Compound & Symmetry & System & Functional & Remark & Result \\
\hline
HfZrO$_4$ & Cmmm & (1 0 0) slab, 10.2 Å film & DFT-PBEsol & - & surface ionisation energy 7.0 eV \\
GeBi$_2$Te$_4$ & R3m & 2D form, 1 layer & hybrid DFT (HSE06) & doubtful & surface ionisation energy 5.5 eV \\
InGaZnO$_4$ & R3m & (11$\bar{2}$0) slab, 5.0 Å film & DFT-PBEsol & - & surface ionisation energy 5.9 eV \\
MoSTe & - & sheet, two layers, parallel, Te over S & DFT (LDA) & doubtful & ionisation energy 5.9 eV \\
zinc-blende SnGe & - & (1 1 0) slab, 8.6 Å film, hydrogen-capped & DFT-PBE & - & surface ionisation energy 4.5 eV \\
AcTaO$_4$ & Cmc2$_1$ & (0 1 0) slab & r2SCAN+rVV10 & - & surface ionisation energy 6.6 eV \\
W$_2$SSe$_3$ & P2$_1$/m & 2D form, 2 layers & PBE+D3(BJ) & - & surface ionisation energy 5.2 eV \\
clinopyroxene MgGeO$_3$ & C2/c & (0 0 1) slab, 5.1 Å film & DFT-PBEsol & - & surface ionisation energy 6.7 eV \\
NaBiSe$_2$ & Fd$\bar{3}$m & (0 0 1) slab, 6.0 Å film & DFT-PBE & - & surface ionisation energy 4.9 eV \\
Al6C3SeS2 & - & (10-10) film, about 10 Å thick ({11-20} on the underlying hexagonal axes), with Ga for the outermost Al & SCAN & - & ionisation energy 5.2 eV \\
Si$_3$N$_4$ & - & slab model of the (0001) surface, about 7 Å thick & HSE06@PBE & - & ionisation energy 6.7 eV \\
Sc$_2$GaN$_3$ & P$\bar{3}$m1 & (10$\bar{1}$0) slab, 10.9 Å film & DFT (LDA) & - & surface ionisation energy 4.7 eV \\
YAlO$_3$ & Pnma & (1 0 0) slab, 5.3 Å film & PW91 & - & surface ionisation energy 5.7 eV \\
SiP & - & substitutional arsenic impurity at the phosphorus site (site 3 of 3) in a sheet, 1 in 18 & PBE0@PBE & doubtful & ionisation energy 6.5 eV \\
AgBiAsI & R3m & (11$\bar{2}$0) slab, 8.3 Å film & PBE+D3(BJ) & doubtful: the cells may differ in a second way, such as a distortion that only some of them made, so their differences needn't come from the stated change & surface ionisation energy 5.0 eV \\
InSbSe3 & R3m & sheet, 1 layer & r2SCAN+D4 & doubtful & surface ionisation energy 6.1 eV \\
Sn$_2$GeS$_2$Se$_4$ & - & 2D form & DFT-PBE & doubtful & ionisation energy 5.5 eV \\
CuPt-ordered GaAlAs$_2$ & R3m & (11$\bar{2}$0) slab, 10.1 Å film & PBE+D3(BJ) & - & surface ionisation energy 5.0 eV \\
TlGaSSe & P3m1 & 2D form, 1 layer & PBEsol+D3 & doubtful & surface ionisation energy 5.1 eV \\
GaAl$_3$As$_4$ & Cm & (0 1 0) slab, 9.9 Å film & HSE06@PBE & - & surface ionisation energy 5.8 eV \\
CuInSSe & Cc & (0 1 0) slab, 4.0 Å film & DFT-PBE & - & surface ionisation energy 5.4 eV \\
SnSe$_2$ & - & 2D form, two layers, turned 180°, Se over Se & PBE+D3(BJ) & - & ionisation energy 5.9 eV \\
Cs$_2$BeO$_2$ & P2$_1$/c & (0 1 0) slab & r2SCAN+rVV10 & - & surface ionisation energy 2.7 eV \\
YSc$_4$N$_5$ & Immm & (0 1 0) slab, 9.2 Å film & BLYP & - & surface ionisation energy 2.9 eV \\
GeSb$_2$Se$_4$ & R3m & 2D form, 1 layer & rev-vdW-DF2 & doubtful & surface ionisation energy 5.0 eV \\
BaSeS & P$\bar{1}$ & (1 1 $\bar{2}$) slab & r2SCAN+rVV10 & - & surface ionisation energy 5.0 eV \\
TaVO$_5$ & Pnma & (1 0 0) slab & DFT (r2SCAN) & - & surface ionisation energy 8.6 eV \\
Ta2O5 & Pmmn & (010) surface, 6.5 Å film & DFT-PBEsol & - & surface ionisation energy 5.6 eV \\
thortveitite-type Cd2As2O7 & C2/m & (110) surface, 10.9 Å film & DFT-PBE & - & surface ionisation energy 7.1 eV \\
InGa$_2$Se$_2$S & Cm & 2D form, 1 layer & DFT-PBE & doubtful & surface ionisation energy 5.7 eV \\
GeBrI & - & 2D form, two layers, turned 180°, I over Br & DFT-PBE & doubtful & ionisation energy 6.4 eV \\
SnPb$_3$O$_4$ & I4mm & 2D form, 2 layers & DFT (LDA) & doubtful & surface ionisation energy 3.7 eV \\